Computed values

Compound & Theory & Remark & Result & lab value \\
\hline
PtSe$_{2}$ monolayer in contact with TaN(110) & r2SCAN+rVV10 with HSE06 band edges & the sheet didn't stay whole; this method failed a lab check: a barrier's change between two contacts, against spectra & electron Schottky barrier 1.386 eV; hole Schottky barrier 0.355 eV & - \\
AlN(10$\bar{1}$0) contacted by Pt$_{2}$Ge$_{3}$(100) & r2SCAN+rVV10 with HSE06 band edges & this method failed a lab check: a barrier's change between two metals on one substrate & electron Schottky barrier 3.12 eV; hole Schottky barrier 2.52 eV & - \\
P-6m2 ZrTe(10-11) on F-43m CdSe(110) & r2SCAN+rVV10 with HSE06 band edges & this method failed a lab check: a barrier's change between two metals on one substrate & electron Schottky barrier -0.05 eV; hole Schottky barrier 1.44 eV & - \\
Pb(111)–Si-terminated X1 oxyorthosilicate-type La$_{2}$SiO$_{5}$(010) interface & r2SCAN+rVV10 with HSE06 band edges & - & electron Schottky barrier 2.22 eV & - \\
SnSb$_{2}$Te$_{4}$(0001) contacted by TmTl(110) & r2SCAN+rVV10 with HSE06 band edges & this method failed a lab check: a barrier's change between two metals on one substrate; 4f levels left out & electron Schottky barrier -0.197 eV; hole Schottky barrier 0.415 eV & - \\
GaS monolayer in contact with Sc(0001) & r2SCAN+rVV10 with HSE06 band edges & the sheet didn't stay whole; this method failed a lab check: a barrier's change between two contacts, against spectra & electron Schottky barrier 1.46 eV; hole Schottky barrier 1.81 eV & - \\
Ir(001)–valentinite-type Sb$_{2}$O$_{3}$(100) interface & r2SCAN+rVV10 with HSE06 band edges & - & electron Schottky barrier 1.79 eV & - \\
Mg2Au on ZnO(10-10) & r2SCAN with HSE06 band edges & this method failed its lab check & electron Schottky barrier -0.11 eV; hole Schottky barrier 2.61 eV & - \\
amorphous Hf2Nb2O9 on Si3Ge & r2SCAN with hybrid band edges & a learned potential made the glass; this method failed its lab check & CBO (barrier for electrons) 0.735 eV; VBO (barrier for holes) 3.835 eV & - \\
Pb(111) on ZrO2-ended BaZrO3(001) (cubic perovskite structure) & r2SCAN+rVV10 with HSE06 band edges & - & electron Schottky barrier 1.73 eV & - \\
Sn(100)–SiC(110) (zinc blende type) interface & r2SCAN+rVV10 with HSE06 band edges & - & electron Schottky barrier 0.49 eV & - \\
AgCl(110) contacted by Ag(110), lattice match 4 & r2SCAN+rVV10 with HSE06 band edges & this method failed a lab check: a barrier's change between two metals on one substrate & electron Schottky barrier 1.02 eV; hole Schottky barrier 1.34 eV & Ag on AgCl: Schottky barrier for electrons 1.1 eV (single crystal, evaporated Ag contact, photoelectric threshold and Fowler analysis, internal photoemission) \\
RuAl(110) on Al2O3(01−12) (corundum structure) & r2SCAN+rVV10 with HSE06 band edges & - & electron Schottky barrier 4.08 eV & - \\
PdSb contact on Ge(100) & r2SCAN with HSE06 band edges & this method failed its lab check & electron Schottky barrier 0.66 eV; hole Schottky barrier -0.01 eV & - \\
Bi(0001)–zinc blende-type BP(110) interface & r2SCAN+rVV10 with HSE06 band edges & - & electron Schottky barrier 1.38 eV & - \\
La$_{2}$Ni$_{3}$ contact on Ge(110) & r2SCAN with HSE06 band edges & this method failed its lab check & electron Schottky barrier 0.69 eV; hole Schottky barrier -0.03 eV & - \\